Calculated properties

Q: What does r²SCAN+rVV10 give for Y6ZnTe5 (space group C2/m, monoclinic)?
A: The 5p-projected electron count per Te site in the occupied bands is 4.6 and the centre of gravity of the occupied Te 5p states with respect to the Fermi energy is -4.30 eV.

Task: estimate the r²SCAN result for SrYGa2 (space group P4/mmm).
Answer: gallium electric field gradient (Vzz) 1.42 ×10²¹ V/m², asymmetry parameter of the electric field gradient at Ga 0.00, absolute value of the nuclear quadrupole coupling constant of gallium 5.86 MHz and highest NQR transition frequency for Ga 2.93 MHz

Task: estimate the r²SCAN+rVV10 result for Cu2MgSbSe4 (space group I-42m, tetragonal).
Answer: perceptual lightness L* 63, a* coordinate in CIELAB color space -1, b* coordinate in CIELAB colour space 0.00 and C*ab 1

Task: estimate the revPBE result for δ-aluminum oxide hydroxide (space group Pmn21, orthorhombic).
Answer: C33 263 GPa, C44 127 GPa and C66 107 GPa

Q: What does r²SCAN give for Sc3WRu4 (space group R-3m, rhombohedral)?
A: The worst-axis resistivity scaling figure of merit ρ0 × λ is 16.9 ×10⁻¹⁶ Ω m².

Task: estimate the r²SCAN result for CaAgYZn (space group P4mm).
Answer: volume 24.0 Å3/atom

Q: What does r²SCAN give for La3PdGa5O14 (space group P321, trigonal)?
A: The shear modulus of elasticity is 45.9 GPa, the Young modulus is 124 GPa, the negative ratio of transverse to axial strain is 0.35, the density ρ is 6.01 g/cm^3, the hydrostatic bulk modulus is 141 GPa and the universal anisotropy is 0.48.

Task: estimate the r²SCAN result for Rh3Pd2Ga3 (space group Immm).
Answer: palladium electric field gradient (Vzz) 3.58 ×10²¹ V/m², asymmetry parameter of the electric field gradient at Pd 0.59, absolute value of the nuclear quadrupole coupling constant of palladium 57.2 MHz and highest NQR transition frequency for Pd 16.2 MHz

Task: estimate the r²SCAN+U result for Sr2LaMn3O9 (space group C2/c, monoclinic).
Answer: B/G 1.89, longitudinal speed of sound 7.01 km/s, vt 3.90 km/s, average elastic wave velocity vm 4.34 km/s, ΘD 575 K and minimum lattice thermal conductivity 1.6 W m-1 K-1

Task: estimate the r²SCAN result for C15 NbCo2.
Answer: mean Nb on-site force constant 125 N/m and mean Co on-site force constant 184 N/m

Task: estimate the r²SCAN+rVV10 result for tetragonal Zr3Te(110) on top of tetragonal Ba4Sb2O(001).
Answer: shortest nearest-neighbour distance across the interface 2.83 Å and interfacial dipole shift 1.04 eV

Q: What does r²SCAN with HSE06 band edges give for the point defect Mg_In in AgZn2InS4 (space group I-42m, tetragonal) (at the chemical potential limit most favorable to the defect) (remark: further charges may be stable)?
A: The E_f(q = -1, EF = E_VBM) is 1.38 eV.

Task: estimate the HSE result for CaScO(BO3) (space group Pnma).
Answer: largest eigenvalue of the HSE06 κl tensor at 300 K 4.17 W m-1 K-1

Task: estimate the r²SCAN result for LaYIrGa (space group Amm2, orthorhombic).
Answer: ΔEf -0.74 eV atom⁻¹

Task: estimate the r²SCAN result for Ba2Ca3InAl5 (space group P-6m2, hexagonal) (remark: metallic, and in good metals electrons carry most of the heat).
Answer: B/G 1.59, longitudinal speed of sound 4.43 km/s, vt 2.59 km/s, average elastic wave velocity vm 2.87 km/s, ΘD 281 K and minimum lattice thermal conductivity 0.58 W m-1 K-1

Task: estimate the r²SCAN result for Ba2Pt4AgSb3 (space group P-4m2).
Answer: ħω_p 4.03 eV, RMS Fermi velocity 6.02 ×10⁵ m/s, resistivity–mean free path product (ρλ) 18.9 ×10⁻¹⁶ Ω m², minimum plasma energy ħω_p 3.08 eV, maximum plasma frequency 4.42 eV and product of resistivity and electron mean free path along the most favourable axis 15.5 ×10⁻¹⁶ Ω m²

Q: What does a learned potential, harmonic, on a structure that the potential relaxed and DFT didn't give for Ca3HgO4 (space group Pmmn)?
A: The lowest Γ-point optical phonon frequency from a machine-learned potential (negative if imaginary) is 41 cm^-1, the highest Γ-point phonon frequency without LO-TO splitting (machine-learning potential) is 478 cm^-1, the MLIP-predicted frequency of the softest cell-doubling mode (negative for an unstable mode) is 28 cm^-1, the largest imaginary phonon frequency from a machine-learning potential (given as negative, 0 if none) is 0 cm^-1, the MLIP maximum phonon frequency is 545 cm^-1 and the average phonon frequency from a machine-learning interatomic potential is 279 cm^-1.

Task: estimate the SCC-DFTB (tight binding) result for 4H-elemental silver(10-11) (space group P63/mmc, hexagonal) (t_film = 11.4 Å).
Answer: N(E) within ~0.2 eV of EF 0.342 states/eV per atom

Task: estimate the r²SCAN result for Ba5Sr2In5 (space group R-3m, rhombohedral).
Answer: ΔEf -0.43 eV atom⁻¹

Q: What does PET-OMAD-S (machine-learned potential) give for ZrSnO4 (space group P21/c)?
A: The VRH shear modulus G is 77.10 GPa, the E_VRH is 204.0 GPa, the VRH Poisson's ratio is 0.323, the longitudinal sound speed in the polycrystalline material is 6.966 km/s, the transverse wave speed cT in a polycrystalline solid is 3.561 km/s and the θD from the mean sound velocity is 512.2 K.

Task: estimate the r²SCAN+U result for BaYFe2O5 (space group Pmma, orthorhombic).
Answer: barium electric field gradient (Vzz) 7.80 ×10²¹ V/m², asymmetry parameter of the electric field gradient at Ba 0.24, absolute value of the nuclear quadrupole coupling constant of barium 44.5 MHz, highest NQR transition frequency for Ba 22.5 MHz, yttrium electric field gradient (Vzz) -2.05 ×10²¹ V/m² and asymmetry parameter of the electric field gradient at Y 0.80

Task: estimate the HSE result for Ba3Sc4O9 (space group R-3, rhombohedral).
Answer: ΔEf -3.35 eV atom⁻¹

Task: estimate the B1WC result for In4AlSb4As (space group I-4m2).
Answer: computed smallest direct gap 0.434 eV

Task: estimate the r²SCAN+rVV10 result for K3SnIrCl8 (space group Pmn21, orthorhombic).
Answer: effective mass of holes in the a direction 17 m_e